Calculated properties

* DyMnSn₂ in Pbam: DFT (r2SCAN) Mn spin moment magnitude (with SOC, without 4f moments) 3.92 μB, net non-4f spin moment including spin–orbit interaction 3.75 μB per formula unit